Simulation summary

Calculations on Cu6IrO8Cl [Fm-3m] with r²SCAN+U yield an E above hull of 0.0 meV atom⁻¹, a density of 6.58 g/cm^3 and a formation enthalpy with spin-orbit coupling of -0.856 eV per atom. Calculations on LiSrPuO5 [C2/c] with DFT-r2SCAN yield an E above hull of 22 meV atom⁻¹, an atomization energy per atom of 5.27 eV per atom, a density of 5.85 g/cm^3 and a formation enthalpy with spin-orbit coupling of -2.744 eV per atom. Calculations on SrPuO3 [Pnma] with DFT-r2SCAN yield an E above hull of 22 meV atom⁻¹, an atomization energy per atom of 6.05 eV per atom, a density of 8.04 g/cm^3 and a formation enthalpy with spin-orbit coupling of -3.372 eV per atom. With r²SCAN+rVV10, we obtain for TiC5H5Cl3 [P21/m] an E above hull of 108 meV atom⁻¹, an atomization energy per atom of 4.79 eV per atom and a density of 1.87 g/cm^3. With r²SCAN+rVV10, we obtain for C30H28N2O4 [P-1] an E above hull of 161 meV atom⁻¹, an atomization energy per atom of 5.12 eV per atom and a density of 1.41 g/cm^3. Calculations on KHfH2Cl8 [P-1] with r²SCAN+rVV10 yield an E above hull of 86 meV atom⁻¹, an atomization energy per atom of 3.36 eV per atom, a density of 2.62 g/cm^3 and a formation enthalpy with spin-orbit coupling of -1.465 eV per atom. With r²SCAN+rVV10, we obtain for Cs2NpS2Cl2 [I4/mmm] an E above hull of 53 meV atom⁻¹, an atomization energy per atom of 4.26 eV per atom, a density of 4.41 g/cm^3 and a formation enthalpy with spin-orbit coupling of -2.075 eV per atom. Calculations on Rb2SnBrCl5 [I4mm] with r²SCAN+rVV10 yield an E above hull of 4 meV atom⁻¹, an atomization energy per atom of 3.22 eV per atom, a density of 3.50 g/cm^3 and a formation enthalpy with spin-orbit coupling of -1.755 eV per atom. Calculations on Cs2AuBr4 [P4/mmm] with r²SCAN+rVV10 yield an E above hull of 76 meV atom⁻¹, an atomization energy per atom of 2.86 eV per atom, a density of 4.50 g/cm^3 and a formation enthalpy with spin-orbit coupling of -1.240 eV per atom. With r²SCAN+rVV10, we obtain for KPbDyBr6 [P-31c] (remark: 4f levels left out) an E above hull of 27 meV atom⁻¹, a density of 4.49 g/cm^3 and a formation enthalpy with spin-orbit coupling of -1.706 eV per atom. With DFT-r2SCAN, we obtain for TlZnPO4 [P2_1] an E above hull of 0.0 meV atom⁻¹, an atomization energy per atom of 4.61 eV per atom, a density of 5.75 g/cm^3 and a formation enthalpy with spin-orbit coupling of -1.968 eV per atom. Calculations on Sr2CrNbO6 [Fm-3m] with r²SCAN+U yield an E above hull of 0.0 meV atom⁻¹ and a density of 5.63 g/cm^3. With r²SCAN+U+rVV10, we obtain for NpTiCl6 [C2/m] an E above hull of 93 meV atom⁻¹, a density of 3.90 g/cm^3 and a formation enthalpy with spin-orbit coupling of -2.052 eV per atom. With r²SCAN+rVV10, we obtain for (NH4)2Pd(C2O4)2·2H2O [P21/c] an E above hull of 79 meV atom⁻¹, an atomization energy per atom of 4.41 eV per atom and a density of 2.26 g/cm^3. With DFT-r2SCAN, we obtain for AlCm3S6 [Cmc2_1] an E above hull of 0.0 meV atom⁻¹, an atomization energy per atom of 5.30 eV per atom, a density of 6.63 g/cm^3, a total magnetization of 0.00 μB per formula unit and a formation enthalpy with spin-orbit coupling of -2.014 eV per atom. With r²SCAN+rVV10, we obtain for SnPo [R3m] an E above hull of 0.0 meV atom⁻¹, an atomization energy per atom of 3.10 eV per atom, a density of 7.93 g/cm^3 and a formation enthalpy with spin-orbit coupling of -0.070 eV per atom.